Computed values

CaMg2AsP (space group P3m1)
functional: DD-RSH-CAM with spin-orbit coupling
calculated smallest vertical gap relative to the band gap Eg, both from DD-RSH-CAM: 0.75 eV

Pt2GeBi3 (space group Pm)
functional: r²SCAN+rVV10
single-crystal elastic constant C44: 29.2 GPa
single-crystal elastic constant C55: 58.5 GPa
single-crystal elastic constant C66: 45.5 GPa
single-crystal elastic constant C15: -5.3 GPa
single-crystal elastic constant C25: 3.1 GPa
single-crystal elastic constant C35: -8.0 GPa

silicon monoselenide (SiSe) (space group Cmc2_1)
functional: r²SCAN + SOC
remark: The undoped crystal's own electrons and holes change the coefficient by 10 μV/K or more up to 10¹⁸ per cm³ at 600 K and up to 10¹⁹ at 900 K, and the second set's often at heavier doping and lower temperature too. Those values, of which some even have their sign reversed, hang on the gap, and on giving electrons and holes the same relaxation time. r2SCAN usually makes a gap too narrow. HSE06 gives these bands a gap of 1.01 eV
σ/τ (undoped, 300 K): 1.5e-05 ×10¹⁸ per Ω m s
σ/τ (undoped, 600 K): 0.016 ×10¹⁸ per Ω m s
σ/τ (undoped, 900 K): 0.22 ×10¹⁸ per Ω m s

Ga3I8SrTl3 (space group R-3m)
functional: r²SCAN+rVV10
average Tl Bader charge: 0.57 e
average Sr Bader charge: 1.53 e
average Ga Bader charge: 0.56 e
average I Bader charge: -0.62 e

CsH2PdRb (space group R3m)
functional: r²SCAN+rVV10
V/N: 30 A^3/atom

Ta2C(01-11)/WN(10-10) interface
functional: r²SCAN+rVV10
separation work: 3.01 J/m^2
shortest film–substrate distance: 2.07 Å
work function difference (film minus the substrate): -0.60 eV

langasite-type Ge2La3O14SbZn3, mobile electrons
functional: r²SCAN + SOC
Seebeck coefficient (1e+18 cm⁻³ doping, 300 K): -395 uV/K
Seebeck coefficient (1e+19 cm⁻³ doping, 300 K): -205 uV/K
Seebeck coefficient (1e+20 cm⁻³ doping, 300 K): -65 uV/K

Ca2In8Bi (space group P4/mmm)
functional: r²SCAN
average QTAIM atomic volume of Ca: 14.5 Å3
average QTAIM atomic volume of In: 29.7 Å3
average QTAIM atomic volume of Bi: 37.8 Å3

SiTe3Y (space group P-31m), p-type conduction
functional: r²SCAN + SOC
remark: The undoped crystal's own electrons and holes change the coefficient by 10 μV/K or more up to 10¹⁸ per cm³ at 900 K, and the second set's often at heavier doping and lower temperature too. Those values hang on the gap, and on giving electrons and holes the same relaxation time. r2SCAN usually makes a gap too narrow. HSE06 gives these bands a gap of 1.21 eV
(PF/τ)_max (300 K): 8.7 ×10¹⁰ W/(m K² s)
(PF/τ)_max (600 K): 23 ×10¹⁰ W/(m K² s)
(PF/τ)_max (900 K): 33 ×10¹⁰ W/(m K² s)

CaIr (space group P6_3/mmc)
functional: r²SCAN
electron occupation of the 5d subshell per iridium atom: 8.3
occupied Ir 5d band centre relative to EF: -2.50 eV

Ba2Ge3Pt4Sb (space group P-4m2)
functional: r²SCAN
plasma frequency: 4.08 eV
Fermi velocity vF (rms): 5.28 ×10⁵ m/s
λ × ρ0: 17.0 ×10⁻¹⁶ Ω m²
lowest plasma frequency ωp: 2.26 eV
maximum plasma energy ħω_p: 4.73 eV
electrical resistivity times electron mean free path (ρ·λ) for transport along the best axis: 12.4 ×10⁻¹⁶ Ω m²

MgNiAl (space group Imma)
functional: r²SCAN
Im ε_inter at ħω = 0.5 eV: 71
Im ε_inter at ħω = 0.75 eV: 53
Im ε_inter at ħω = 1 eV: 29
Im ε_inter at ħω = 1.25 eV: 19
Im ε_inter at ħω = 1.5 eV: 18
Im ε_inter at ħω = 2 eV: 18

O5SeSn (space group C2/c)
functional: MACE-MPA-0 (machine-learned potential)
V/N: 15 A^3/atom

Ta6VW (space group I4/mmm)
functional: r²SCAN
resistivity × MFP, worst axis: 9.80 ×10⁻¹⁶ Ω m²

BaAg2ZnF6 (space group P21/c)
functional: r²SCAN
electric field gradient Vzz at Ag: -5.97 ×10²¹ V/m²
Ag quadrupolar asymmetry parameter ηQ: 0.44
electric field gradient Vzz at Ba: -14.4 ×10²¹ V/m²
Ba quadrupolar asymmetry parameter ηQ: 0.55
unsigned quadrupole coupling constant (QCC) of Ba: 82.2 MHz
highest ν_NQR(Ba): 43.2 MHz

RbKAs2F8 (space group C2)
functional: GGA-PBEsol
isotropic aggregate VS: 1.323 km/s
elastic-constant Debye temperature TD: 168.3 K

(001) Ag6Au2Mn surface (space group C2/m), 12.1 Å slab
functional: GGA-PBEsol
average nearest-neighbor distance: 2.790 Å
slab thickness between the outermost nuclei: 10.02 Å
minimum distance between any two atoms: 2.737 Å

cerium tritelluride (CeTe3) (space group Cmcm)
functional: r²SCAN+rVV10
average Ce Bader charge: 1.64 e
average Te Bader charge: -0.55 e

Sr2Pd3PtAl4 (space group P-4m2)
functional: r²SCAN
V/N: 20 A^3/atom

PdPtV2 (space group Cmmm)
functional: r²SCAN
real part of the relative permittivity at 633 nm: 7.4
imaginary part of the dielectric function at 633 nm: 33

LaO12Y7 (space group C2/c), T = 300 K
functional: r²SCAN
cubic anharmonic force as a percentage of the harmonic force at classical thermal displacements: 14
four-phonon share of heat-carrying phonon scattering in per cent: 3
coherences' conductivity κC as a percentage of total lattice thermal conductivity: 8

F5Mn3O (space group P-1)
functional: r²SCAN+U
calculated Eg (direct): 0.86 eV

AgCa4Ir (space group C2/c)
functional: r²SCAN
C_abs/V of a small sphere in water (400–700 nm): 37 μm²/μm³
C_abs/V of a small sphere in water (700–1350 nm): 6.7 μm²/μm³

F6Sn2V (space group C2/m)
functional: r²SCAN+U+rVV10
formation energy from the elements: -2.5 eV per atom

P-3m1 CaI2(0001) on F-43m GaAs(110)
functional: r²SCAN+rVV10
separation work: 0.185 J/m^2
shortest film–substrate distance: 3.90 Å
interface dipole (ID): -0.190 eV

CaLa4Zn5 (space group P4/mmm)
functional: r²SCAN
shear modulus: 26.2 GPa
modulus of elasticity: 66.0 GPa
Poisson coefficient: 0.26
density: 5.87 g/cm3
bulk modulus: 45.7 GPa
elastic anisotropy (universal index): 0.59

BrClNbS2 (space group P-1)
functional: r²SCAN+rVV10 shifted to the HSE06 gap
refractive index n for 589 nm light polarised normal to (001): 2.45
refractive index n at 9° from [010] (λ = 589 nm): 2.58
RI at 589 nm (vibration direction 38° from a): 2.76

HoO2PmTe (space group P2_1/m)
functional: r²SCAN
average electron effective mass: 0.63 m0

BiNbTi2 (space group P4_2/mmc)
functional: r²SCAN
V/N: 19 A^3/atom

Y3RuIn3Si2 (space group P-62m)
functional: r²SCAN
λ_dip (reflectance): 560 nm
minimum reflectance of the dip: 45 %

Y2TeS2 (space group Immm)
functional: r²SCAN
ion-clamped dielectric constant (r²SCAN): 6.34

(010) BiMg5Rh6 surface (space group Cmmm), 19.8 Å slab
functional: r²SCAN+SOC
work function: 4.3 eV